Simulation summary

Task: estimate the GGA-PBEsol result for zinc-blende CdTe (F-43m, No. 216).
Answer: mean linear thermal expansion coefficient at 300 K 5.081 10⁻⁶/K, mean Grüneisen parameter at 300 K 0.541, heat capacity at constant pressure at 300 K 48.80 J/(mol K) and entropy at 298.15 K 94.82 J/(mol K)
In the lab, it shows a linear thermal expansion coefficient of 4.9 10⁻⁶/K (300 K), a Grüneisen parameter of -0.85 (zincblende, low-temperature limit, from thermal expansion), a heat capacity of 49.2 J/(mol K) (cubic, 300 K) and a standard entropy of 100 J/(mol K) (single crystal, 298 K).

Task: estimate the r²SCAN result for tetragonal N2Sr2Zn (I4/mmm, No. 139).
Answer: vibrational entropy (50 K) 12.0 J/(mol K), vibrational entropy (100 K) 44.5 J/(mol K), vibrational entropy (200 K) 100.5 J/(mol K), vibrational entropy (298 K) 141.5 J/(mol K), vibrational entropy (600 K) 221.5 J/(mol K) and vibrational entropy (1000 K) 283.5 J/(mol K)

Task: estimate the r²SCAN result for orthorhombic Ag14AuIn (Amm2, No. 38).
Answer: energy above hull 7 meV/atom, cohesive energy 2.90 eV/atom, states at Fermi level 0.25 per eV per atom, unenhanced Sommerfeld coefficient 9.6 mJ/(mol K²), density 10.77 g/cm³ and formation energy with spin-orbit coupling -0.030 eV/atom

Q: What does r²SCAN give for Y8NiSe4S3 (R-3m)?
A: The energy above hull is 4 meV/atom, the cohesive energy is 5.48 eV/atom, the states at Fermi level is 0.33 per eV per atom, the unenhanced Sommerfeld coefficient is 12.3 mJ/(mol K²) and the density is 5.36 g/cm³.

Task: estimate the r²SCAN result for orthorhombic NiPt6Ta (Fmmm, No. 69).
Answer: energy above hull 65 meV/atom, cohesive energy 6.24 eV/atom, states at Fermi level 0.68 per eV per atom, unenhanced Sommerfeld coefficient 12.88 mJ/(mol K²), density 19.55 g/cm³ and formation energy with spin-orbit coupling -0.388 eV/atom

Q: What does r²SCAN give for rhombohedral MnSe5Zn4 (R3m, No. 160)?
A: The vibrational entropy (50 K) is 50 J/(mol K), the vibrational entropy (100 K) is 136 J/(mol K), the vibrational entropy (200 K) is 274 J/(mol K), the vibrational entropy (298 K) is 365 J/(mol K), the vibrational entropy (600 K) is 535 J/(mol K) and the vibrational entropy (1000 K) is 661 J/(mol K).

Task: estimate the PBEsol, harmonic result for trigonal N4Tb5Y (P-3m1, No. 164) (element: Y).
Answer: ratio of the lowest phonon gap's upper edge to its lower (1 if there is no gap) by PBEsol 1.24, zero-point energy by PBEsol 43.7 meV per atom, vibrational entropy at 298 K by PBEsol 287 J/(mol K), mean frequency of Y's vibrations by PBEsol 96 cm⁻¹, mean force constant of Y by PBEsol 51 N/m and root-mean-square displacement of Y along one axis at 0 K by PBEsol 0.0466 Å

Q: What does r²SCAN give for orthorhombic Ga2NiSm (Cmmm, No. 65)?
A: The vibrational entropy (50 K) is 16.4 J/(mol K), the vibrational entropy (100 K) is 52.8 J/(mol K), the vibrational entropy (200 K) is 108.8 J/(mol K), the vibrational entropy (298 K) is 145.6 J/(mol K), the vibrational entropy (600 K) is 213.6 J/(mol K) and the vibrational entropy (1000 K) is 264.4 J/(mol K).

Q: What does r²SCAN give for tetragonal Au2CuMg2Sc2Zn (P-4m2, No. 115)?
A: The energy above hull is 17 meV/atom, the cohesive energy is 3.50 eV/atom, the states at Fermi level is 0.52 per eV per atom, the unenhanced Sommerfeld coefficient is 9.92 mJ/(mol K²), the density is 7.82 g/cm³ and the formation energy with spin-orbit coupling is -0.552 eV/atom.

Q: What does r²SCAN give for orthorhombic Co2GaSc6 (Immm, No. 71)?
A: The energy above hull is 28 meV/atom, the cohesive energy is 4.35 eV/atom, the states at Fermi level is 0.81 per eV per atom, the unenhanced Sommerfeld coefficient is 17.10 mJ/(mol K²) and the density is 4.36 g/cm³.

Q: What does PBEsol+DMFT give for tetragonal MnNSiY (P4/nmm, No. 129)?
A: The electronic heat capacity coefficient γ is 24.836 mJ/(mol K²).

Q: What does PBEsol+DMFT give for CoTe5 (P2/m)?
A: The electronic heat capacity coefficient γ is 10.260 mJ/(mol K²).

Q: What does r²SCAN give for trigonal Ga6RuY2 (P-3m1, No. 164)?
A: The energy above hull is 107 meV/atom, the cohesive energy is 4.06 eV/atom, the states at Fermi level is 0.64 per eV per atom, the unenhanced Sommerfeld coefficient is 13.59 mJ/(mol K²) and the density is 7.08 g/cm³.

Q: What does PBEsol+DMFT give for tetragonal FeLaSn3 (100) (I4mm, No. 107) (9.3 Å thick film)?
A: The electronic heat capacity coefficient γ is 42.740 mJ/(mol K²).

Q: What does r²SCAN give for hexagonal Mn3Sn (P63/mmc)?
A: The specific heat at 300 K is 0.350 J/(g K) and the electrons part of heat capacity is 2.0 J/(mol K).

Q: What does r²SCAN, quasi-harmonic to first order, at constant pressure, with the electrons' part, if any give for Ni2ZrSb (P63/mmc)?
A: The heat capacity at constant pressure at 300 K by r2SCAN is 98.8 J/(mol K).

Task: estimate the PET-OMat, harmonic, on a structure that the potential relaxed and DFT didn't result for monoclinic O7RuV2 (C2/m, No. 12).
Answer: ratio of the lowest phonon gap's upper edge to its lower (1 if there is no gap) by a learned potential 1.08, zero-point energy by a learned potential 77.1 meV per atom and vibrational entropy at 298 K by a learned potential 170 J/(mol K)

Task: estimate the PBEsol+DMFT result for tetragonal Co2ZnZr (I4/mmm, No. 139) (at the lattice parameters of VCo2Zn).
Answer: electronic heat capacity coefficient γ 3.016 mJ/(mol K²)

Q: What does r²SCAN give for Na2Zn3ScF12 (R-3m)?
A: The energy above hull is 62 meV/atom, the cohesive energy is 4.04 eV/atom, the states at Fermi level is 0.18 per eV per atom, the unenhanced Sommerfeld coefficient is 7.4 mJ/(mol K²) and the density is 2.99 g/cm³.

Q: What does r²SCAN give for tetragonal Ga3Pt4TaY2 (P-4m2, No. 115)?
A: The energy above hull is 81 meV/atom, the cohesive energy is 5.70 eV/atom, the states at Fermi level is 0.68 per eV per atom, the unenhanced Sommerfeld coefficient is 16.0 mJ/(mol K²), the density is 12.01 g/cm³ and the formation energy with spin-orbit coupling is -0.952 eV/atom.

Q: What does PBEsol+DMFT give for NiCuIr (Imma) (at 4.5 GPa)?
A: The electronic heat capacity coefficient γ is 12.876 mJ/(mol K²).

Task: estimate the r²SCAN result for hexagonal In3IrSc3Si2 (P-62m, No. 189).
Answer: energy above hull 150 meV/atom, cohesive energy 4.61 eV/atom, states at Fermi level 0.27 per eV per atom, unenhanced Sommerfeld coefficient 5.67 mJ/(mol K²), density 6.88 g/cm³ and formation energy with spin-orbit coupling -0.635 eV/atom

Task: estimate the r²SCAN result for orthorhombic Ga8Rh3Tb3 (Immm, No. 71).
Answer: energy above hull 40 meV/atom, states at Fermi level 0.51 per eV per atom, unenhanced Sommerfeld coefficient 16.9 mJ/(mol K²) and density 8.93 g/cm³

Q: What does r²SCAN with the coupling to phonons give for Nb3Mo (Fm-3m)?
A: The Sommerfeld coefficient γ in r2SCAN, with any correction for spin-orbit coupling is 18.14 mJ/(mol K²).
When Nb0.75Mo0.25 (alloy, bcc, Im-3m) is measured, the Sommerfeld coefficient is 4.52 mJ/(mol K²).

Q: What does GGA-PBEsol give for monoclinic CuGaSeTe (Cc, No. 9)?
A: The mean linear thermal expansion coefficient at 300 K is 7.896 10⁻⁶/K, the mean Grüneisen parameter at 300 K is 0.904, the heat capacity at constant pressure at 300 K is 95.80 J/(mol K) and the entropy at 298.15 K is 153.32 J/(mol K).

Task: estimate the r²SCAN+rVV10 result for monoclinic K2MoO2S2 (C2/c, No. 15).
Answer: vibrational entropy (50 K) 28.0 J/(mol K), vibrational entropy (100 K) 79.8 J/(mol K), vibrational entropy (200 K) 160.3 J/(mol K), vibrational entropy (298 K) 216.3 J/(mol K), vibrational entropy (600 K) 327.6 J/(mol K) and vibrational entropy (1000 K) 413.7 J/(mol K)

Q: What does r²SCAN give for monoclinic AgMnPd4 (C2/m, No. 12)?
A: The energy above hull is 40 meV/atom, the cohesive energy is 3.98 eV/atom, the states at Fermi level is 0.50 per eV per atom, the unenhanced Sommerfeld coefficient is 7.02 mJ/(mol K²) and the density is 10.65 g/cm³.

Q: What does r²SCAN+rVV10, quasi-harmonic to first order, at constant pressure, with the electrons' part, if any give for cubic CuLi2P (F-43m, No. 216)?
A: The heat capacity at constant pressure at 300 K by r2SCAN is 88.8 J/(mol K).

Task: estimate the PBEsol+DMFT result for tetragonal CoCuLa2Mg (P4/mmm, No. 123).
Answer: electronic heat capacity coefficient γ 7.580 mJ/(mol K²)

Task: estimate the r²SCAN result for monoclinic CrHf2S4 (C2/m, No. 12).
Answer: energy above hull 27 meV/atom, cohesive energy 5.52 eV/atom, states at Fermi level 0.30 per eV per atom, unenhanced Sommerfeld coefficient 4.97 mJ/(mol K²), density 6.69 g/cm³ and formation energy with spin-orbit coupling -1.516 eV/atom

Q: What does PBEsol+DMFT give for rhombohedral Bi2Ti3 (R-3m, No. 166)?
A: The electronic heat capacity coefficient γ is 8.750 mJ/(mol K²).

Task: estimate the a learned potential, harmonic, on a structure that the potential relaxed and DFT didn't result for cubic Fe3GeSc2Ta2 (Pn-3m, No. 224) (element: Ge).
Answer: ratio of the lowest phonon gap's upper edge to its lower (1 if there is no gap) by a learned potential 1.07, zero-point energy by a learned potential 32.7 meV per atom, vibrational entropy at 298 K by a learned potential 257.6 J/(mol K), mean frequency of Ge's vibrations by a learned potential 186 cm⁻¹ and root-mean-square displacement of Ge along one axis at 298 K by a learned potential 0.076 Å